First-principles data

r2SCAN+rVV10 run on rubidium ytterbium iodide (Rb4YbI6) (R-3c) finished: elastic constant C11 = 21.9 GPa, elastic constant C12 = 9.0 GPa, elastic constant C13 = 7.9 GPa, elastic constant C33 = 25.1 GPa, elastic constant C44 = 9.1 GPa, elastic constant C14 = 0.6 GPa
r2SCAN+rVV10 run on C5H5AgO4 (C2/c) finished: elastic constant C11 = 21.9 GPa, elastic constant C12 = 8.1 GPa, elastic constant C13 = 9.8 GPa, elastic constant C22 = 33.5 GPa, elastic constant C23 = 6.0 GPa, elastic constant C33 = 18.5 GPa
DFT (r2SCAN) run on scandium iridium tin silicide (Sc2Ir5SnSi2) (P4/mbm) finished: elastic constant C11 = 338 GPa, elastic constant C12 = 139 GPa, elastic constant C13 = 149 GPa, elastic constant C33 = 406 GPa, elastic constant C44 = 108 GPa, elastic constant C66 = 126 GPa
r2SCAN+U run on barium vanadium fluoride (BaVF6) (P-1) finished: elastic constant C44 = 31.6 GPa, elastic constant C55 = 33.6 GPa, elastic constant C66 = 26.7 GPa, elastic constant C14 = 6.5 GPa, elastic constant C15 = 0.6 GPa, elastic constant C16 = -1.9 GPa
r2SCAN+U run on Co2(SeO3)F2 (Pnma) finished: elastic constant C44 = 39.6 GPa, elastic constant C55 = 38.4 GPa, elastic constant C66 = 46.2 GPa
DFT (r2SCAN) run on BaGeOF4 (Pbcm) finished: elastic constant C11 = 79.6 GPa, elastic constant C12 = 50.6 GPa, elastic constant C13 = 47.8 GPa, elastic constant C22 = 147 GPa, elastic constant C23 = 35.0 GPa, elastic constant C33 = 158 GPa
r2SCAN+U run on SrMgCo(PO4)2 (P-1) finished: elastic constant C24 = 4.0 GPa, elastic constant C25 = 6.3 GPa, elastic constant C26 = 5.6 GPa, elastic constant C34 = 3.9 GPa, elastic constant C35 = 10.7 GPa, elastic constant C36 = 1.3 GPa
DFT (r2SCAN) run on intermetallic Y6Rh5Ga (Immm) finished: elastic constant C11 = 154 GPa, elastic constant C12 = 84.3 GPa, elastic constant C13 = 80.4 GPa, elastic constant C22 = 155 GPa, elastic constant C23 = 81.8 GPa, elastic constant C33 = 158 GPa